AlRuO4 in P-42_1m, #113 by r2SCAN => E_form -1.99 eV/atom
CsTl4F5 in C2/m, #12 by r2SCAN => E_form -2.03 eV/atom